Simulation summary

| crystal | space group | method | unit cell volume [Å³] | number of atoms in the cell |
|---|---|---|---|---|
| CeNiHg | P-62m, hexagonal | DFT (PBEsol) | 177.4 | 9 |